Calculated properties

Ni$_2$TaTe$_3$ (#11) / r2SCAN+rVV10 (remark: the magnetic order is undecided) / total magnetic moment per formula unit: 0.49 μB
Mn2Rh5Cu (I4/mmm) / r2SCAN (remark: not the ground state) / total spin moment: 0.61 μB per formula unit
BaZnAsF (#129) / r2SCAN+rVV10 / total spin moment per formula unit: 0.00 μB
UAu$_2$Ge$_2$ (#139) / r2SCAN-L (remark: not the ground state) / magnetic moment per formula unit: 2.83 μB